{"compound": "trigonal AgS4Ta2", "space_group": "P3m1", "method": "r2SCAN+rVV10", "average volume per atom [Å³/atom]": 19}
{"compound": "double perovskite La2LiO6Ru", "method": "r2SCAN+rVV10", "rigidity modulus [GPa]": 62, "Young's modulus E [GPa]": 157}
{"compound": "tetragonal ordered Sn0.125Ge0.125Si0.75", "space_group": "P-42m", "system": "-1.2% (001) biaxial strain", "method": "r²SCAN", "average volume per atom [Å³/atom]": 22}
{"compound": "TaCo2", "space_group": "Fd-3m", "system": "Cr substituting for Co, 1 in 16", "method": "TM", "density of states within about 0.4 eV of the Fermi energy [states/eV per atom]": 1.309, "degree of spin polarisation around EF [%]": -8.05}
{"compound": "Pd5Bi4", "space_group": "C2/m", "method": "r²SCAN", "resistivity–mean free path product along the worst axis [×10⁻¹⁶ Ω m²]": 20.5}
{"compound": "rhombohedral LaO24Sr7Ta6V2", "space_group": "R32", "system": "wavelength: 555, thickness: 200", "method": "r2SCAN, from the optical spectrum", "plasma frequency ωp of the free electrons [eV]": 2.18}
{"compound": "orthorhombic Ni8Si2V", "space_group": "Immm", "system": "double counting: fixed, bands: pbesol, kelvin: 600", "method": "PBEsol+DMFT at 600 K with a fixed double counting", "magnetic-ion contribution to the states at the poorer edge of the DMFT gap (0 if there is no gap or a wide band sets it) [%]": 0.00}
{"compound": "Sr4AlNbO8", "space_group": "P21/c", "system": "Ni on Nb's site", "method": "r2SCAN with HSE06 band edges", "zero-phonon transition energy for hole capture by the q = -2 defect [eV]": 2.56, "E_rel (h⁺ capture at q = -2) [eV]": 1.07, "mean phonon energy of the q → q + 1 hole-capture transition with q = -2 [meV]": 57, "lower bound on the Huang–Rhys factor S for hole capture in charge state -2": 18.9, "classical hole capture barrier (q = -2) [eV]": 0.51, "Eem (radiative h⁺ capture, initial charge -2) [eV]": 1.49}
{"compound": "KPrTe2 (0001) [R-3m] with a Sn (110) [I4_1/amd] overlayer", "method": "r2SCAN+rVV10", "shortest interatomic distance across the interface [Å]": 3.65, "interface dipole Δ [eV]": 2.06}
{"compound": "hexagonal Ga4MgYb", "space_group": "P-6m2", "method": "r²SCAN", "colour parameter L*": 83, "a* (CIELAB colour)": -3, "CIE 1976 b* coordinate": -5, "chroma C*": 5}
{"compound": "trigonal CmH2Cl", "space_group": "P-3m1", "method": "r2SCAN+rVV10", "total moment μ_tot [μB per formula unit]": 0.00}
{"compound": "monoclinic Cu2Se3SiTeZn (001) surface", "space_group": "Cm", "method": "r2SCAN+rVV10", "remark": "may be polar", "surface energy γ [J/m²]": 1.0}
{"compound": "tetragonal mercurous chloride", "space_group": "I4/mmm", "system": "r2SCAN+rVV10 optimized structure", "method": "PBEsol-1/2", "calculated energy band gap [eV]": 2.8, "lab value": "band gap 3.5 eV"}
{"compound": "monoclinic NaS4ScSi", "space_group": "P2_1/m", "method": "r²SCAN", "energy above the hull (EAH) [meV per atom]": 53, "E_coh [eV per atom]": 4.51, "crystallographic density Dx [g/cm³]": 2.48}
{"compound": "trigonal Mn3S4Se2", "space_group": "P3m1", "method": "HSE06", "calculated Eg (one spin channel) [eV]": 1.53}
{"compound": "monoclinic Al7V3", "space_group": "C2/m", "method": "r²SCAN", "vanadium 3d density of states at the Fermi energy per eV per vanadium atom": 1.06, "aluminum 3p density of states at the Fermi energy per eV per aluminum atom": 0.13}